Calculated properties

Nb3As2 (space group P4/m) / DFT (PBEsol) / heat of formation -0.65 eV atom⁻¹